PbHfO3/KTa0.5Nb0.5O3 on KTa0.5Nb0.5O3(001) by a dielectric-dependent hybrid with spin–orbit coupling -> valence-band offset (PbHfO3 minus KTa0.5Nb0.5O3) 0.813 eV, calculated bandgap of PbHfO3 3.052 eV, calculated bandgap of KTa0.5Nb0.5O3 3.288 eV
PbHfO3/Ba0.5Pb0.5Sn0.5Ti0.5O3 on a (001) Ba0.5Pb0.5Sn0.5Ti0.5O3 substrate by a dielectric-dependent hybrid with spin–orbit coupling -> valence-band offset (PbHfO3 minus Ba0.5Pb0.5Sn0.5Ti0.5O3) 0.583 eV, calculated bandgap of PbHfO3 3.416 eV, calculated bandgap of Ba0.5Pb0.5Sn0.5Ti0.5O3 4.089 eV